Compound  Space group  System  Functional  Result
orthorhombic InBaRb2Sb2  Pmc21, orthorhombic  -  r2SCAN+rVV10  ρλ product along the least favorable axis 692 ×10⁻¹⁶ Ω m²
monoclinic InCuRbCl6  C2, monoclinic  -  r2SCAN+rVV10  effective density of states in the valence band at 300 K 7.1e+20 cm^-3; energy separation to the next valence band of the same spin 0.55 eV; energy separation between the spin-up and spin-down valence-band maxima 0.10 eV
Al0.3125Ga0.6875As–In0.375Al0.625As0.375P0.625 heterointerface, (001) orientation, at the in-plane lattice constant of GaAs  -  -  HSE06 with spin–orbit coupling  conduction band offset (In0.375Al0.625As0.375P0.625 relative to Al0.3125Ga0.6875As) -0.093 eV; valence band offset (Al0.3125Ga0.6875As relative to In0.375Al0.625As0.375P0.625) 0.414 eV; computed band gap of Al0.3125Ga0.6875As 1.718 eV; computed band gap of In0.375Al0.625As0.375P0.625 2.038 eV
hexagonal Pb3Zr4C2  P63/mmc, hexagonal  -  r²SCAN  formation enthalpy -0.64 eV/atom
sinoite (disilicon dinitride oxide)  -  As(O), at the defect's most favorable μ limit  r2SCAN with HSE06 band edges  defect formation energy E^f for a mid-gap Fermi level 2.89 eV
rhombohedral Mo2Si3C5  R3m, rhombohedral  (0001)-plane biaxial strain: +1%  PET-OMat-S (machine-learned potential)  lowest zone-center optical phonon frequency (negative if imaginary) 49.81 cm-1
trigonal Hf2ZrS2Se4  P-3m1, trigonal  -  optB88-vdW  lowest zone-center optical phonon frequency (negative if imaginary) 23.23 cm-1
monoclinic PaAgLi2S4  P2/m, monoclinic  -  r2SCAN shifted to the HSE06 gap  computed energy difference ΔE (absorption onset minus band gap) 0.38 eV; threshold energy for direct absorption of 10 per micrometer 2.19 eV; coefficient of direct absorption for 589 nm light 8.4 per μm; limiting efficiency of a 0.5-micrometre-thick solar cell based on the direct absorption spectrum 23.6 %